At the r2SCAN+SOC level, CaSc2Pd2 (100) [No. 127] (11.7-Å-thick slab) (remark: doubtful) shows a D(E) averaged from about 0.2 eV below to about 0.2 eV above EF of 0.823 states/eV per atom.
At the r2SCAN level, YTi2Co3 (110) [No. 123] (6.3-Å-thick slab) (remark: doubtful) shows a D(E) averaged from about 0.2 eV below to about 0.2 eV above EF of 0.983 states/eV per atom.
According to PBEsol, CuSnSb2 [No. 122] ((001) biaxial strain, ε = +0.75%) has a D(E) averaged from about 0.2 eV below to about 0.2 eV above EF of 0.505 states/eV per atom, an E_strain of 0.293 meV per atom and a mean in-plane stress σ∥ (positive = tensile) of 0.269 GPa.
At the HSE06 level, Cu3Mn [No. 166] (remark: not the ground state) shows a D(E) averaged from about 0.2 eV below to about 0.2 eV above EF of 0.298 states/eV per atom, a degree of spin polarisation around EF of -26.32 % and a max. atomic spin moment ms of 4.320 μ_B.
At the BEEF-vdW level, Mn3Pt (311) [No. 221] (6.5-Å-thick slab) (remark: doubtful) shows a D(E) averaged from about 0.2 eV below to about 0.2 eV above EF of 1.089 states/eV per atom, a degree of spin polarisation around EF of -6.09 % and a max. atomic spin moment ms of 3.759 μ_B.